Within RPA@r²SCAN, BiOF (P3m1) is found to have a formation energy per atom of -1.6 eV per atom.